DFT results

r2SCAN meta-GGA gives Sr2TaO3N (Cmcm) a calculated band gap of 1.39 eV.
HISS gives IrCoRu<sub>2</sub>Mo<sub>2</sub>Si<sub>6</sub> (Fmm2) (+1.2% shear strain between [010] and [001]) a calculated band gap of 0.00 eV.
HSE06 with spin-orbit coupling gives CdBiTe (R-3m) a calculated band gap of 0.00 eV.
HSE06 hybrid DFT predicts that Pb2I3Br (P63mc) has a calculated band gap of 2.96 eV.
GW (G0W0@HSE06) predicts that CoB2O4 (C2/c) has a calculated band gap of 5.09 eV.
DFT-LDA gives the (11-20) surface plane of SnScO<sub>2</sub> (R-3m) (9.6 Å film) a calculated band gap of 0.00 eV.
HSE06 hybrid DFT gives Zn8CrTa15N32 (P1) a calculated band gap of 1.89 eV.
r2SCAN meta-GGA predicts that Pb<sub>5</sub>In<sub>4</sub>Ca (P4/mmm) has a calculated band gap of 0.00 eV.